DFT results

Calculations on Nb6SnSb [#200] with r²SCAN yield an elastic stiffness C11 of 285 GPa, an elastic stiffness C12 of 121 GPa and an elastic stiffness C44 of 53.6 GPa. With r²SCAN, we obtain for Mg2Ag2Ga3 [#12] an elastic stiffness C11 of 104 GPa, an elastic stiffness C12 of 34.2 GPa, an elastic stiffness C13 of 61.6 GPa, an elastic stiffness C22 of 126 GPa, an elastic stiffness C23 of 62.7 GPa and an elastic stiffness C33 of 94.5 GPa. With r²SCAN, we obtain for ScRh5Al4 [P4/mmm] an elastic stiffness C11 of 321 GPa, an elastic stiffness C12 of 117 GPa, an elastic stiffness C13 of 159 GPa, an elastic stiffness C33 of 271 GPa, an elastic stiffness C44 of 103 GPa and an elastic stiffness C66 of 106 GPa. Calculations on La2MgNi3Ga4 [#115] with r²SCAN yield an elastic stiffness C11 of 126 GPa, an elastic stiffness C12 of 64.8 GPa, an elastic stiffness C13 of 77.8 GPa, an elastic stiffness C33 of 117 GPa, an elastic stiffness C44 of 46.4 GPa and an elastic stiffness C66 of 18.9 GPa. With r²SCAN, we obtain for PrSbO4 [#14] an elastic stiffness C46 of 2.5 GPa. Calculations on Gd6WO12 [#148] with r²SCAN yield an elastic stiffness C11 of 238 GPa, an elastic stiffness C12 of 119 GPa, an elastic stiffness C13 of 95.3 GPa, an elastic stiffness C33 of 255 GPa, an elastic stiffness C44 of 71.8 GPa and an elastic stiffness C14 of -4.0 GPa. With r2SCAN+U and HSE06, we obtain for CaLaCrTaO6 [#7] an elastic stiffness C44 of 69.2 GPa, an elastic stiffness C55 of 58.1 GPa, an elastic stiffness C66 of 86.3 GPa, an elastic stiffness C15 of -17.1 GPa, an elastic stiffness C25 of -10.5 GPa and an elastic stiffness C35 of 5.0 GPa. With r²SCAN, we obtain for La2ScAu4Al3 [P-4m2] an elastic stiffness C11 of 143 GPa, an elastic stiffness C12 of 56.4 GPa, an elastic stiffness C13 of 81.0 GPa, an elastic stiffness C33 of 122 GPa, an elastic stiffness C44 of 26.2 GPa and an elastic stiffness C66 of 32.7 GPa.